DFT results

A neutral Hf monovacancy (V_Hf) in B33 HfPt (24-atom cell, Hf-rich) was studied in HSE06 (remark: doubtful: it includes the strain energy of another functional's geometry), where its formation energy E_f equals 4.26 eV.
A neutral O monovacancy (V_O) (next to 1 Sn and 3 Zn) in ordered Mg0.5Zn1.5SnO4 (Imm2, no. 44) (28-atom cell, from the pure elements) was studied in r²SCAN+D3(BJ), where its formation energy E_f equals 4.45 eV.
Within HSE06, neutral C in an interstitial position (C_i) in Hf3Zr3TiN8 (hafnium zirconium titanium nitride) (R-3m, no. 166) (60-atom cell, from the pure elements) (remark: doubtful: it includes the strain energy of another functional's geometry) is found to have a formation energy E_f of 3.75 eV.
A neutral Au vacancy in PtAu (P4/nmm) (36-atom cell, Au-rich) was studied in SevenNet-l3i5 (machine-learned potential), where its formation energy E_f equals 0.55 eV.
Within mBEEF, neutral H in an interstitial position (H_i) in HfSn3O8 (hafnium tin oxide) (Immm, no. 71) (24-atom cell, from the pure elements) (remark: doubtful: the cell isn't fully relaxed) is found to have a formation energy E_f of 1.75 eV.
Within PET-OMat-S (machine-learned potential), a neutral Ba monovacancy (V_Ba) in intermetallic BaCa2LaNi (P4/mmm, no. 123) (30-atom cell, from the pure elements) is found to have a formation energy E_f of 0.70 eV.
The neutral Mg self-interstitial (Mg_i) in intermetallic MgY2Ni (P4/mmm, no. 123) (32-atom cell, from the pure elements) was studied in HSE06 (remark: doubtful: it includes the strain energy of another functional's geometry), where its formation energy E_f equals 0.95 eV.
Within r²SCAN, a neutral Ge monovacancy (V_Ge) (site 3 of 3) in Mo2Ge3 (molybdenum germanide) (C2/m, no. 12) (30-atom cell, Mo-rich) is found to have a formation energy E_f of 2.65 eV.
A neutral Bi vacancy (site 2 of 2) in La6Bi3SbTe2 (C2/m) (36-atom cell, from the pure elements) was studied in r²SCAN+D3(BJ) (remark: doubtful: it includes the strain energy of another functional's geometry), where its formation energy E_f equals 3.91 eV.
A neutral Ni monovacancy (V_Ni) in Ni5ZrO4(BO3)2 (Pmc21, no. 26) (Ni-rich) was studied in r²SCAN+U, where its formation energy E_f equals 1.77 eV.
Within r²SCAN, the neutral La self-interstitial (La_i) in intermetallic La3Rh4Ga2 (C2/m, no. 12) (27-atom cell, from the pure elements) is found to have a formation energy E_f of 1.90 eV.
Neutral antisite Pt on the Ni sublattice (Pt_Ni) (site 5 of 5) in intermetallic Fe3PtNi8 (P2/m, no. 10) (24-atom cell, from the pure elements) was studied in LDA (remark: doubtful: it includes the strain energy of another functional's geometry), where its formation energy E_f equals -0.16 eV.
A neutral O monovacancy (V_O) in Ba7Ta8O24 (barium tantalum oxide) (Pm-3m, no. 221) (O-rich) was studied in r²SCAN, where its formation energy E_f equals 6.92 eV.
A neutral Pb monovacancy (V_Pb) in PbHfO3 (lead hafnium oxide) (R3m, no. 160) (35-atom cell, from the pure elements) was studied in LAK (remark: doubtful: it includes the strain energy of another functional's geometry), where its formation energy E_f equals 5.47 eV.
Within r²SCAN, a neutral Y vacancy in Y2Ir3Si5 (Ibam) (Y-rich) is found to have a formation energy E_f of 4.79 eV.
A neutral S vacancy (next to 4 Pb and 2 Sn) in Pb3CdSn2S6 (P-1) (36-atom cell, from the pure elements) was studied in HSE06 (remark: doubtful: it includes the strain energy of another functional's geometry), where its formation energy E_f equals 1.83 eV.
A neutral Zr-on-Sc antisite in ScZr4Zn5 (P4/mmm) (40-atom cell, from the pure elements) was studied in PBEsol, where its formation energy E_f equals 0.17 eV.
Within r²SCAN+D3(BJ), a neutral Ti monovacancy (V_Ti) in Ti3TaN (titanium tantalum nitride) (Pm-3m, no. 221) (40-atom cell, from the pure elements) is found to have a formation energy E_f of 4.69 eV.
A neutral Ga-on-Al antisite (site 1 of 2) in InGa5Al2Sb8 (P1) (32-atom cell, from the pure elements) was studied in r²SCAN, where its formation energy E_f equals 0.10 eV.
A neutral As monovacancy (V_As) (next to 3 Rh and 6 Zr) in ZrRhAs (zirconium rhodium arsenide) (P31m, no. 157) (27-atom cell, from the pure elements) was studied in r²SCAN+rVV10 (remark: doubtful: it includes the strain energy of another functional's geometry), where its formation energy E_f equals 4.20 eV.
A neutral As monovacancy (V_As) in In5GaP4As2 (P-4m2, no. 115) (24-atom cell, from the pure elements) was studied in PET-MAD-S 1.6 (machine-learned potential), where its formation energy E_f equals 2.34 eV.
Within MS0, a neutral Te-on-Ca antisite in Ca3LaY3Te8 (R-3m) (30-atom cell, from the pure elements) (remark: doubtful: it includes the strain energy of another functional's geometry) is found to have a formation energy E_f of 2.45 eV.
Within r²SCAN, a neutral Sb monovacancy (V_Sb) in SbO(AsO4) (P212121, no. 19) (Sb-rich) is found to have a formation energy E_f of 10.90 eV.
A neutral Co vacancy in Zr2Co (I4/mcm) (Co-rich) was studied in r²SCAN, where its formation energy E_f equals 1.75 eV.
Neutral antisite Hf on the Si sublattice (Hf_Si) in HfNi9Si2 (hafnium nickel silicide) (P4/mmm, no. 123) (48-atom cell, from the pure elements) was studied in SevenNet-0 (machine-learned potential), where its formation energy E_f equals 0.12 eV.
Within LDA, neutral H in an interstitial position (H_i) in TeO3 (P6322, no. 182) (48-atom cell, O-rich) (remark: doubtful: it includes the strain energy of another functional's geometry) is found to have a formation energy E_f of -1.65 eV.
Neutral antisite C on the Mo sublattice (C_Mo) in MoSiC2 (R3m, no. 160) (28-atom cell, from the pure elements) was studied in r²SCAN, where its formation energy E_f equals 1.90 eV.
Within HSE06, a neutral Si monovacancy (V_Si) in LuAlSi (lutetium aluminum silicide) (Cmcm, no. 63) (36-atom cell, from the pure elements) (remark: doubtful: it includes the strain energy of another functional's geometry) is found to have a formation energy E_f of 1.50 eV.
A neutral O monovacancy (V_O) in Gd6IrO12 (gadolinium iridium oxide) (R-3, no. 148) (site 18f at 0.03 0.22 0.4, O-rich) was studied in r²SCAN, where its formation energy E_f equals 2.59 eV.
Within PBEsol+D3, the neutral Cd self-interstitial (Cd_i) in Cd3B2O6 (P-1, no. 2) (44-atom cell, from the pure elements) (remark: doubtful: it includes the strain energy of another functional's geometry) is found to have a formation energy E_f of 1.93 eV.
A neutral Au vacancy (next to 6 Ba and 1 Pt) in Ba6PtAu2Zn (R3) (30-atom cell, from the pure elements) was studied in r²SCAN, where its formation energy E_f equals 1.42 eV.
Within HSE06, neutral antisite Al on the Ti sublattice (Al_Ti) in intermetallic TiCrAl6 (P4/mmm, no. 123) (32-atom cell, from the pure elements) (remark: doubtful: it includes the strain energy of another functional's geometry) is found to have a formation energy E_f of 2.85 eV.